First-principles data

DFT (r2SCAN) run on Y2BaGeN4 in Cmcm, at 600 K finished: frequency below which heat is carried in 100 nm grains (50%) = 93 cm-1, frequency below which heat is carried in 100 nm grains (90%) = 316 cm-1
r2SCAN+rVV10 run on Bi4Ba11Te5 in Cc, neutral tellurium-site vacancy, Te-rich finished: defect formation energy = 4.53 eV
DFT-PBEsol run on PdNiLaAs2 in I-4m2, +1.5% biaxial strain in the (110) plane, other dimensions held finished: lowest optical phonon at the zone centre (negative if imaginary) = -34.08 cm⁻¹
PET-OMat-S+D3(BJ) (machine-learned potential) run on Al4P2AsSb in Amm2, -1.5% biaxial strain in the (001) plane finished: volume = 22.6 Å³ per atom
DFT (r2SCAN) run on InPd4Y2Si3 in P-4m2 finished: field gradient Vzz (Y) = 3.66 ×10²¹ V/m², field gradient's asymmetry (Y) = 0.49, field gradient Vzz (In) = -9.53 ×10²¹ V/m², field gradient's asymmetry (In) = 0.00, quadrupole coupling size (In) = 178 MHz, highest NQR line (In) = 29.6 MHz
r2SCAN + SOC run on AlPS4 in P222, holes finished: highest power factor over relaxation time (300 K) = 5.1 ×10¹⁰ W/(m K² s), highest power factor over relaxation time (600 K) = 11 ×10¹⁰ W/(m K² s), highest power factor over relaxation time (900 K) = 15 ×10¹⁰ W/(m K² s)
DFT (r2SCAN) run on CrGaPtO6 in P4_2nm, at 300 K (remark: metallic, and in good metals electrons carry most of the heat; the lattice part leaves out scattering by electrons, so may be too high) finished: lattice thermal conductivity = 21 W/(m K), isotopically pure lattice thermal conductivity = 21 W/(m K), lattice thermal conductivity in 100 nm grains = 11 W/(m K), lattice thermal diffusivity = 7.2 mm²/s, isochoric heat capacity = 2.97 MJ/(m³ K), heat capacity weighted anharmonic linewidth percent of frequency = 1.0
r2SCAN+rVV10 run on LiSbO3 in Pnna finished: bulk modulus = 119 GPa